First-principles data

When LuSF (P4/nmm, #129) is calculated with r²SCAN+rVV10, the cell volume V (Z = 2) is 90.84 Å³. We ran SevenNet-0 (machine-learned potential) on Cu$_2$Co$_3$ (P-3m1, #164) and found that its cell volume V is 63.67 Å³ and its number of atoms in the cell is 5. We ran DFT-PBEsol on galena (PbS) (Fm-3m, #225) and found that its cell volume V (Z = 4) is 204.8 Å³. We ran DFT-r2SCAN on BaSrGa2Si2 (P63/mmc) and found that its cell volume V is 303.2 Å³, its number of formula units Z is 2 and its volume per atom is 25.27 Å³. When Ca$_3$Cu$_2$Au$_4$ (C2/m, #12) is calculated with DFT-r2SCAN, the cell volume V is 381.6 Å³, the number of formula units Z is 2 and the volume per atom is 21.20 Å³. When Cs$_2$LiGaCl$_6$ (P4/mmm, #123) is calculated with DFT-PBEsol, the cell volume V (10 atoms) is 259.0 Å³. When Nb$_3$C$_2$ (P-3m1, #164) is calculated with rev-vdW-DF2, the cell volume V is 64.88 Å³ and the number of formula units Z is 1. We ran DFT-PBEsol on NbB$_4$ (P6$_3$/mmc, #194) and found that its cell volume V (10 atoms) is 86.50 Å³. We ran r²SCAN+U on CuBe$_4$AlO$_6$ (P6$_3$/mmc, #194) and found that its cell volume V (24 atoms) is 187.2 Å³. When Ag$_3$AsS$_4$ (I-42m, #121) is calculated with r²SCAN+D3(BJ)-ATM, the cell volume V (Z = 2) is 358.8 Å³. We ran DFT-r2SCAN on MnPd3Pt4 (C2/m) and found that its cell volume V is 240.2 Å³ and its number of formula units Z is 2. We ran PET-OMAD-S (machine-learned potential) on BaPb3 (R-3m) and found that its cell volume V (hexagonal axes, 36 atoms) is 1175 Å³. We ran DFT-PBE on BaGaGeH (P3m1, #156) and found that its cell volume V is 86.91 Å³ and its number of atoms in the cell is 4. We ran DFT-HSE06 on K3Ag3As2 (R-3m) and found that its cell volume V (hexagonal axes) is 684.2 Å³, its number of formula units Z is 3 and its volume per atom is 28.51 Å³. We ran DFT-PBEsol on ordered Ga$_{0.25}$Al$_{0.75}$As$_{0.75}$Sb$_{0.25}$ (R3m, #160) and found that its cell volume V (hexagonal axes, 24 atoms) is 585.8 Å³ and its volume per atom is 24.41 Å³. When LaAuO (P4/nmm) is calculated with MS0, the cell volume V (6 atoms) is 122.6 Å³. We ran DFT-PBEsol on Ca$_6$PdSb$_2$Au$_3$ (Immm, #71) and found that its cell volume V is 579.9 Å³ and its number of atoms in the cell is 24. We ran OFR2 on TlAgSe$_2$ (P-31m, #162) and found that its cell volume V is 659.8 Å³, its number of atoms in the cell is 24 and its volume per atom is 27.49 Å³. We ran DFT-PBEsol on ordered Mg$_{0.5}$Cd$_{0.25}$Zn$_{0.25}$O (Pm, #6) and found that its cell volume V is 103.0 Å³ and its number of atoms in the cell is 8. When K$_2$AsPH$_2$ (P1, #1) is calculated with DFT-PBEsol, the cell volume V is 152.7 Å³ and the number of formula units Z is 1. We ran DFT-r2SCAN on alpha-Sr2CrO4 (I4/mmm) and found that its cell volume V (14 atoms) is 180.0 Å³ and its volume per atom is 12.86 Å³. When Bi$_2$RuO$_7$ (Cmcm, #63) is calculated with r²SCAN+rVV10, the cell volume V is 597.2 Å³ and the number of atoms in the cell is 40. When CsKAsH (P3m1, #156) is calculated with B1WC, the cell volume V is 127.9 Å³ and the number of atoms in the cell is 4. When Pb$_4$GeS$_4$Se (R3m, #160) is calculated with DFT-r2SCAN, the cell volume V (hexagonal axes, 30 atoms) is 777.9 Å³.